First-principles data

Calculations on TlRb<sub>2</sub>CsCl<sub>6</sub> (R3, #146) with DFT-PBEsol yield a K<sub>0</sub> of 15 GPa.